Calculated properties

1. Hg₃S₂SeTeZn (Cm, #8): r2SCAN+D3(BJ)-ATM energy of mixing from Hg3ZnS3Te and Hg3ZnSe3Te in the R3m structure 2.470 meV/atom